At the MS2 level, wurtzite InN [P63mc] shows a volume of the conventional unit cell (4 atoms) of 62.32 Å³.
At the PET-OMat-S (machine-learned potential) level, SrHSI [P63mc] shows a volume of the unit cell (8 atoms) of 246.0 Å³.